Q: What does r2SCAN+D3(BJ) give for Ta2HgBr6 (space group C2/m)?
A: The crystallographic density Dx is 6.880 g/cc, the mean nearest-neighbour distance is 2.676 Å, the unit-cell parameter a is 13.98 Å, the unit cell dimension b is 3.368 Å, the unit cell dimension c is 10.70 Å and the conventional unit-cell parameter β is 92.84 °.

Task: estimate the evGW0 from r2SCAN result for SiS2 (space group Ibam).
Answer: evGW0 direct band gap 6.49 eV

Q: What does GGA-PBEsol give for copper at the calcium position in brownmillerite-type Ca2Al2O5 (substitution level 1/8)?
A: The substitution energy E_sub is 6.3 eV.

Task: estimate the r2SCAN+U result for CoFePaO6 (space group P4_2nm).
Answer: μ_0M_s 0.68 T

Task: estimate the r²SCAN result for Hf2Al (space group I4/mcm).
Answer: one-dimensional rms displacement of Hf atoms at 298 K 0.075 Å and one-dimensional rms displacement of Al atoms at 298 K 0.075 Å

Q: What does r2SCAN+U give for Sr3Ni2O6 (space group R-3c) (at a temperature of 600 K)?
A: The phonon frequency at which cumulative κ_lat reaches 50% of the total is 62 1/cm and the phonon frequency at which cumulative κ_lat reaches 90% of the total is 197 1/cm.

Q: What does r2SCAN+rVV10 with HSE06 band edges give for Cl on Se's site in RbBSe3 (space group P21/c) (site 4e at 0.04 0.69 0.86)?
A: The unpaired electron count at charge +1 is 0.00, the unpaired electron count at charge 0 is 1 and the unpaired electron count at charge -1 is 0.00.

Task: estimate the r2SCAN+rVV10 result for Cs2Au2Se3 (space group C2/c).
Answer: principal component of the electric field gradient at the cesium site 3.18 ×10²¹ V/m², Cs quadrupolar asymmetry parameter ηQ 0.42, magnitude of the Cs quadrupole coupling constant 0.263 MHz and max. NQR freq. (Cs) 0.055 MHz